First-principles data

ZrVCo (space group Amm2)
functional: r²SCAN
average Bader volume per Zr atom: 14.7 Å3
average Bader volume per V atom: 14.1 Å3
average Bader volume per Co atom: 16.6 Å3

Co9NdSi4 (space group I4/mcm)
functional: r²SCAN
average Bader volume per Nd atom: 17.5 Å3
average Bader volume per Co atom: 11.6 Å3
average Bader volume per Si atom: 12.3 Å3

Ti2Pt3Ga (space group P2/m)
functional: r²SCAN
average Bader volume per Ti atom: 9.7 Å3
average Bader volume per Pt atom: 20.2 Å3
average Bader volume per Ga atom: 11.0 Å3

CaBeZr2N4 (space group Cmcm)
functional: r²SCAN
average Bader volume per Ca atom: 12.1 Å3
average Bader volume per Be atom: 1.6 Å3
average Bader volume per Zr atom: 10.5 Å3
average Bader volume per N atom: 14.9 Å3